orthorhombic NbWMo<sub>2</sub>B<sub>4</sub> in Amm2 by r2SCAN => enthalpy of formation -0.57 eV/atom
rhombohedral PtSe<sub>2</sub> (platinum(IV) selenide) in R-3m, (0001) facet, terminated by Se over Pt, Se and Se, from the bulk band edges by HSE06 => surface electron affinity χ 4.65 eV
monoclinic VO(SeO<sub>3</sub>) (vanadyl selenite) in P2<sub>1</sub>/c, neutral vanadium vacancy defect (Va<sub>V</sub>), V-rich by r²SCAN+U => formation energy E<sub>f</sub> 8.56 eV
CuIn<sub>x</sub>Rh<sub>1−x</sub>O<sub>2</sub> (x = 0.733) in R-3m, randomly substituted solid solution by r2SCAN => cell volume per atom 13.1 Å³ per atom
orthorhombic Ba<sub>2</sub>MgBiSb in Cmc2<sub>1</sub>, Li at the Mg position (LiMg), at the allowed chemical potentials that minimize its formation energy by r²SCAN+rVV10 with HSE06 band edges => formation energy in the 0 charge state with the Fermi level at the valence band maximum 0.88 eV, formation energy in the -1 charge state with the Fermi level at the valence band maximum 0.91 eV
orthorhombic K<sub>5</sub>VO<sub>4</sub>F<sub>2</sub> in Amm2 by r²SCAN shifted to the HSE06 gap => index of refraction for a-polarized light (589 nm) 1.62, n<sub>b</sub>(589 nm) 1.62, n<sub>c</sub>(589 nm) 1.63
orthorhombic Sr<sub>2</sub>PtIrN<sub>2</sub> in Pmmm, Ir-193 Moessbauer spectrometry by r2SCAN => Ir isomer shift δ (vs. Ir metal) 1.82 mm/s
amorphous Zn–Ga–O (24.2 at.% Zn, 20.6 at.% Ga and 55.2 at.% O) by r²SCAN+rVV10 (remark: a learned potential made the glass) => κ<sub>min</sub> (Cahill-Pohl, 300 K) 0.97 W/m-K, Cahill-Pohl lower limit to the thermal conductivity at high T 1.1 W/m-K, longitudinal sound velocity 5.14 km s⁻¹, transverse acoustic velocity 2.64 km s⁻¹
monoclinic Sr<sub>2</sub>(Cl<sub>2</sub>)(SeO<sub>4</sub>)<sub>2</sub> in C2/m by r2SCAN => b-axis hole mass m<sub>h</sub>,b 1.7 mₑ, m<sub>h</sub> at 3° to [100] 6.8 mₑ, hole effective mass at 3 degrees from the direction perpendicular to the ab plane 24 mₑ
hexagonal ScPtIn in P-62m by r2SCAN => SC gap 0.46 meV, relative width of the superconducting gap distribution 58 %, superconducting London penetration depth 68 nm, superconducting coherence length 95 nm, renormalized Sommerfeld coefficient γ<sub>0</sub>(1 + λ<sub>ep</sub>) 10 mJ/(K² mol of formula units), sum of the spin-up and spin-down DOS at the Fermi energy 0.84 per eV per atom
tetragonal Cs<sub>3</sub>Sn<sub>2</sub>I<sub>2</sub>Cl<sub>5</sub> in I4/mmm by r²SCAN+rVV10 => mean Bader atomic volume of cesium 40.4 Å³, mean Bader atomic volume of tin 21.4 Å³, mean Bader atomic volume of iodine 59.5 Å³, mean Bader atomic volume of chlorine 33.2 Å³
tetragonal Cu<sub>2</sub>Ag in I4/mmm, in the unit cell of Pd<sub>2</sub>Ag by vdW-DF-cx => near-Fermi-level density of states (DOS, window half-width ≈ 0.2 eV) 0.325 states/eV per atom, average v<sub>F</sub> 9.870 10⁵ m/s